First-principles data

According to r²SCAN+U, cubic perovskite BaFeO3 has a net magnetic moment of 4.01 μB per formula unit.
At the r²SCAN level, rutile iron dioxide shows a net magnetic moment of 2.00 μB/formula unit.
At the vdW-DF-cx level, CoPt2Te4 (space group #227) shows a total moment μ_tot of 0.00 μB per formula unit.
At the HSE06 level, Sr2LaFeO6 (space group #225) (remark: not the ground state) shows a magnetic moment of 3.0 μB/formula unit.
According to r²SCAN, Ba2Pt2In (space group #15) has a magnetic moment of 0.00 μB/formula unit.
According to rMS-RPBEl, Ti3VO8 (space group #71) (remark: another spin order may be lower) has a total magnetic moment of 1.00 μB/formula unit.
At the r²SCAN level, HfPtGe (space group #62) shows a magnetic moment of 0.00 μB per formula unit.
At the HSEsol level, α-cobalt diiodide (remark: in its own antiferromagnetic order) shows a total moment μ_tot of 0.00 μB per formula unit.
At the r²SCAN+U level, Fe7Tc(AsO4)8 (space group #6) (remark: the magnetic order is undecided) shows a net moment per formula unit of 1.00 μB.
At the r²SCAN level, LiSn3 (space group R-3m) shows a magnetic moment of 0.00 μB/formula unit.
According to vdW-DF2, KEuSiS4 (space group P21) has a total spin moment per formula unit of 6.00 μB.
According to r²SCAN, HgWS2 (space group #187) has a net moment of 0.00 μB/formula unit.
According to r²SCAN, ScTi2GaN (space group #123) has a net moment per formula unit of 0.43 μB.
According to SOGGA11-X, TlCrF6 (space group #148) (remark: another spin order may be lower) has a total spin moment of 3.00 μB per formula unit.
According to HSE06, BaMnS2O8 (space group #148) has a total magnetic moment of 5.00 μB/formula unit.
At the r²SCAN level, MnRuNiGa (space group #216) shows a net moment of 4.1 μB/formula unit.
According to r²SCAN, CaMn3Si4O12 (space group Im-3) has a total magnetic moment of 5.0 μB per formula unit.
At the r²SCAN level, Pd5Ge (space group C2/m) shows a total spin moment of 0.00 μB/formula unit.
At the HSEsol level, chromium(III) bromide (space group #148) shows a magnetic moment of 3.0 μB/formula unit.
According to r²SCAN, YSiAs2F13 (space group #1) has a magnetic moment of 0.00 μB per formula unit.
At the r²SCAN level, B2CO5 (space group Cmc21) shows a magnetic moment of 0.00 μB/formula unit.
At the r²SCAN+rVV10 level, BiVN2Br2 (space group #38) shows a magnetic moment of 0.00 μB per formula unit.
According to PBEsol, RuCo2 (space group #164) (remark: not the ground state; doubtful) has a magnetic moment of 2.62 μB per formula unit.
At the r²SCAN level, Th2AsTe2 (space group #63) shows a net magnetic moment of 0.00 μB/formula unit.